Simulation summary

Crystal & Symmetry & System & Functional & Remark & Result & experiment \\
\hline
MoNi$_{2}$Pd & Pmmm, no. 47 & - & r²SCAN & - & width of hyperbolic range 0.00 eV; mean interband ε2 from 800 to 2500 nm 50 & - \\
TaFeRhGa & F-43m & - & r²SCAN & - & shear modulus 80.3 GPa; Young's modulus 214 GPa; Poisson ratio 0.33; density 12.1 g/cm³; hydrostatic bulk modulus 210 GPa; universal anisotropy index 0.89 & - \\
RhCuAl$_{2}$ & P4/mmm, no. 123 & - & LDA & - & density of states within about 0.2 eV of the Fermi level 0.357 states/eV per atom; mean Fermi velocity 7.103 10⁵ m/s & - \\
InPS$_{4}$ & I-4, no. 82 & - & HSE06, on the structure from HSEsol, of the electrons alone, at long wavelengths & - & refractive index in HSE06 2.230; birefringence in HSE06 0.043 & refractive index = 2.5125 (at 508.6 nm, along c) \\
BaAlBO$_{4}$ & Cm, no. 8 & - & r²SCAN & - & mean Bader charge (Ba) 1.64 e; mean Bader charge (Al) 2.58 e; mean Bader charge (B) 2.44 e; mean Bader charge (O) -1.66 e & - \\
amorphous O-Ge (33.3 at.% Ge, balance O) & - & - & r2SCAN+rVV10 & a learned potential made the glass; this method failed its lab check; its conductivities tend to be low & Allen-Feldman thermal conductivity at 300 K 0.565 W/(m K); thermal diffusivity at 300 K 0.305 mm²/s & - \\
Ba3Lu2O6 & I4/mmm & (103) surface, ending in Ba over 2 O, from the bulk band edges & HSE06 & - & surface ionization energy 4.05 eV & - \\
WFe$_{3}$ & Cmcm, no. 63 & - & r²SCAN & - & density 11.65 g/cm³; energy above competing phases 147 meV/atom; cohesive energy 5.34 eV/atom; states at Fermi level 0.70 per eV per atom & - \\
(NH$_{4}$)$_{2}$Mn(H$_{2}$P$_{2}$O$_{7}$)$_{2}$·2H$_{2}$O & P-1, no. 2 & - & r2SCAN+U+rVV10 & - & mean spins with what they induce (Mn) 5 μB & - \\
Fe6GeSi & P4/mmm & (100) surface, ending in Fe3Si over Fe3Ge & r²SCAN & - & work function 4.68 eV & - \\
RuPdO$_{2}$ & R-3m, no. 166 & - & PET-OMAD-S (machine-learned potential) & - & lowest optical phonon at the zone centre (negative if imaginary) 122.9 cm⁻¹ & - \\
NiSi$_{2}$/GaN(10-10) interface & - & - & r²SCAN & - & interface energy 1.44 J/m² & - \\